Simulation summary

Mo2W2Nb (space group Fmm2), (010) facet, 6.7 Å film / AM05 / calculated Eg: 0.00 eV
YCs3F6 (space group Fm-3m) / HSE / calculated Eg: 7.77 eV